Calculated properties

Sr2MgPd2Al [Ibam] / DFT-r2SCAN / volume of the unit cell 601.0 Å³ / number of formula units Z 4
MgNb2O6 [Pbcn] / RPBE / volume of the unit cell (36 atoms) 433.1 Å³